Computed values

At the r²SCAN+D3(BJ) level, Bi4P2Se3 [#164] shows a unit-cell volume (9 atoms) of 242.8 Å³.

According to HISS, CrTi4N4 [#87] (remark: doubtful) has a cell volume of 184.1 Å³ and a number of formula units Z of 2.

According to r²SCAN+rVV10, HfRb2Br2Cl4 [#139] has a volume of the unit cell of 534.6 Å³, a number of atoms in the cell of 18 and a volume per atom of 29.70 Å³.

According to PET-OMat-S (machine-learned potential), In5RhLa [#123] has a conventional cell volume of 173.2 Å³, a number of formula units Z of 1 and a volume per atom of 24.74 Å³.

At the DFT (PBEsol) level, InLi3 [#139] shows a unit cell volume (Z = 2) of 143.2 Å³.

At the r²SCAN+SOC level, AlNbTiN [#187] shows a conventional cell volume of 108.5 Å³ and a number of formula units Z of 2.

At the r2SCAN meta-GGA level, Ti5Co8Rh2In5 [R-3m] shows a conventional cell volume (hexagonal axes, 60 atoms) of 870.6 Å³ and a volume per atom of 14.51 Å³.

At the r²SCAN+U level, Ba2AgFeO6 [Fm-3m] shows a unit cell volume of 528.0 Å³ and a number of atoms in the cell of 40.